Formula	Theory	Remark	Result
R3m Ga3PO7(11-20) on F-43m CdTe(110)	r2SCAN+rVV10 with HSE06 band edges	-	ΔEv (Ga₃PO₇ relative to CdTe) -2.64 eV; ΔEc (Ga₃PO₇ relative to CdTe) 1.53 eV
Ca₃SiO(110) (Pnma) on top of hafnium silicate (100) (I4₁/amd)	r2SCAN+rVV10 with HSE06 band edges	-	ΔEv (Ca₃SiO relative to HfSiO₄) 5.44 eV; ΔEc (Ca₃SiO relative to HfSiO₄) -1.29 eV
silicon diselenide (010) (Ibam) on top of tellurium(101̄0) (P3₁21)	r2SCAN+rVV10 with HSE06 band edges	-	ΔEv (SiSe₂ relative to Te) -1.66 eV; ΔEc (SiSe₂ relative to Te) 0.59 eV
CdZnTe₂(100) (P4̄m2) [zincblende (110)] on top of HgCdTe₂(112) (P4̄m2) [zincblende (110)], lattice match 4	r2SCAN+rVV10 with HSE06 band edges	not checked against measurements	ΔEv (CdZnTe₂ relative to HgCdTe₂) -0.13 eV; ΔEc (CdZnTe₂ relative to HgCdTe₂) 0.96 eV